Simulation summary

DFT-r2SCAN run on LaCo₃SiB (P6/mmm) finished: shear modulus = 66.6 GPa, Young's modulus = 177 GPa, Poisson ratio = 0.33, density = 7.74 g/cm³, hydrostatic bulk modulus = 173 GPa, universal anisotropy index = 1.4
r2SCAN+rVV10 run on NaMn(SCN)₃·3H₂O (P3̄) finished: shear modulus = 8.5 GPa, Young's modulus = 22.3 GPa, Poisson ratio = 0.31, density = 1.93 g/cm³, hydrostatic bulk modulus = 19.0 GPa, universal anisotropy index = 1.1
DFT-r2SCAN run on Ti₂Ru₂Au₂Al (I4/mmm) finished: shear modulus = 86 GPa, Young's modulus = 226 GPa
DFT-r2SCAN run on LaNiGa (P2₁/c) finished: shear modulus = 25 GPa, Young's modulus = 66 GPa